DFT results

Crystal, Symmetry, System, Method, Remark, Result
ordered Ba0.5Ca0.5Au2, P6/mmm, -, DFT-r2SCAN, -, "electrons per atom (filled shells, Ba 5p) 6.0; band centre from the Fermi level (filled shells, Ba 5p) -14.02 eV; electrons per atom (filled shells, Au 5d) 9.8; band centre from the Fermi level (filled shells, Au 5d) -4.44 eV"
Ga0.75Fe0.25P, F-43m, substitutionally disordered alloy, DFT-r2SCAN, -, mean nearest neighbour distances (Ga–P) 2.36 Å; mean nearest neighbour distances (Fe–P) 2.33 Å
SnNi2Ba, R-3m, -, DFT-r2SCAN, -, reflectance (450 nm) 44 %; reflectance (550 nm) 50 %; reflectance (633 nm) 48 %; reflectance (650 nm) 47 %
PtY2N2, I4/mmm, -, DFT-r2SCAN, -, vibrational free energy (50 K) 52 meV/atom; vibrational free energy (100 K) 49 meV/atom; vibrational free energy (200 K) 36 meV/atom; vibrational free energy (298 K) 14 meV/atom; vibrational free energy (600 K) -92 meV/atom; vibrational free energy (1000 K) -290 meV/atom
Ba2TiSnS6, R-3, -, DFT-PBEsol, doubtful: the cell and its end members may not have kept one structure, energy of mixing from BaSnS3 and BaTiS3 in the R-3c structure 27.89 meV/atom
Pbcn Mo2C(101) on Fm-3m K2O(110), -, -, r2SCAN+rVV10, this method failed a lab check: work of separation, work of separation 1.79 J/m²
Zn2VO7P, Cm, -, DFT-r2SCAN, -, electronic permittivity 4.01; ionic permittivity 11.0; refractive index 2.00; birefringence 0.041; reflectance below the gap 0.112; electronic polarisability 14.9 Å³ per formula unit
Pd3Mg2Ca3, P6_3/mcm, -, DFT-r2SCAN, -, interband ε2 (3 eV) 6.0; interband ε2 (5 eV) 3.3
PdCu3Cs2F12, R-3m, -, r2SCAN+U, -, volume 15.9 Å³ per atom
Ba4SrMg5, P4/mmm, -, DFT-r2SCAN, -, formation energy -0.05 eV per atom
Cu2SrSi, R-3m, -, DFT-r2SCAN, -, formation energy -0.32 eV per atom
Lu2O3, Ia-3, gap: G0W0, "MPB, on r2SCAN with the gap of G₀W₀@r2SCAN", -, shortest wavelength at which a waveguide's dispersion is anomalous 534 nm
KRbGa2F6, P1, -, PBEsol+D3(BJ), -, calculated band gap 4.87 eV
NbZr3HfN5, I4mm, "(110)-oriented surface, 9.0 Å thin film", DFT (LDA), -, calculated band gap 0.00 eV
SnCa2SbO6, P2_1/m, -, DFT-r2SCAN, -, volume 12.8 Å³ per atom
YPd3/Ge (001) Schottky junction, -, -, r2SCAN with HSE06 band edges, this method failed its lab check, electron barrier 0.62 eV; hole barrier 0.03 eV